DFT results

Within r2SCAN meta-GGA, monoclinic Au$_{4}$Ca$_{3}$Sr$_{2}$ (P2$_{1}$/c) is found to have a density of states at the Fermi energy of 0.51 per eV per atom.
Within r2SCAN meta-GGA, orthorhombic MoTaB$_{3}$ (Cmcm) is found to have a density of states at the Fermi energy of 0.28 per eV per atom.
hexagonal InRhNd (P-62m) was studied in r2SCAN meta-GGA, where its density of states at the Fermi energy equals 0.71 per eV per atom.
Yb3Zn11 (Immm) was studied in r2SCAN meta-GGA, where its density of states at the Fermi energy equals 0.56 per eV per atom.
orthorhombic AuPd$_{2}$Mg$_{8}$ (Immm) was studied in r2SCAN meta-GGA, where its density of states at the Fermi energy equals 0.33 per eV per atom.
TiNb3Mn8 (Cm) was studied in r2SCAN meta-GGA, where its density of states at the Fermi energy equals 0.68 per eV per atom.
Within r2SCAN meta-GGA, orthorhombic GaPd$_{5}$Mn$_{2}$ (Pbam) is found to have a density of states at the Fermi energy of 0.23 per eV per atom.
Within r2SCAN meta-GGA, Sc4Si2C (C2/m) is found to have a density of states at the Fermi energy of 0.42 per eV per atom.
orthorhombic Zn$_{5}$Ba$_{2}$Ge$_{3}$ (Ibam) was studied in r2SCAN meta-GGA, where its density of states at the Fermi energy equals 0.30 per eV per atom.
Within r2SCAN meta-GGA, triclinic Pt$_{3}$Ni$_{2}$ (P-1) is found to have a density of states at the Fermi energy of 0.83 per eV per atom.
Within r2SCAN meta-GGA, Sc3Ir2Ga (P4/mmm) is found to have a density of states at the Fermi energy of 0.39 per eV per atom.
Within r2SCAN meta-GGA, CuV3O8 (Cm) is found to have a density of states at the Fermi energy of 0.36 per eV per atom.
orthorhombic NbTa$_{2}$MnS$_{8}$ (Pmm2) was studied in r²SCAN+rVV10, where its density of states at the Fermi energy equals 0.42 per eV per atom.
rhombohedral Al$_{2}$Ga$_{2}$Mn$_{11}$V (R-3m) was studied in r2SCAN meta-GGA, where its density of states at the Fermi energy equals 0.61 per eV per atom.
Within r2SCAN meta-GGA, tetragonal Ga$_{5}$RuCa (P4/mmm) is found to have a density of states at the Fermi energy of 0.42 per eV per atom.
Within r2SCAN meta-GGA, monoclinic ordered Zr$_{0.5}$Ti$_{0.5}$Nb$_{2}$ (P2/m) is found to have a density of states at the Fermi energy of 1.30 per eV per atom.
rhombohedral Cu$_{2}$Ca$_{2}$SrGe$_{2}$ (R-3m) was studied in r2SCAN meta-GGA, where its density of states at the Fermi energy equals 0.32 per eV per atom.
Within r2SCAN meta-GGA, Hf2WZn (P4/mmm) is found to have a density of states at the Fermi energy of 0.73 per eV per atom.
Within r2SCAN meta-GGA, orthorhombic Sc$_{4}$CO (Imma) is found to have a density of states at the Fermi energy of 0.68 per eV per atom.
hexagonal cobalt (P6/mmm) was studied in r2SCAN meta-GGA, where its density of states at the Fermi energy equals 0.74 per eV per atom.
Within r2SCAN meta-GGA, ScZrAl2 (Cmmm) is found to have a density of states at the Fermi energy of 0.62 per eV per atom.
Within r2SCAN meta-GGA, tetragonal RuNi$_{3}$La$_{2}$Si$_{4}$ (P-4m2) is found to have a density of states at the Fermi energy of 0.41 per eV per atom.
hexagonal Al$_{3}$PtCo$_{2}$Zr$_{3}$ (P-62m) was studied in r2SCAN meta-GGA, where its density of states at the Fermi energy equals 0.50 per eV per atom.
YFe4P12 (Im-3) was studied in r2SCAN meta-GGA, where its density of states at the Fermi energy equals 0.37 per eV per atom.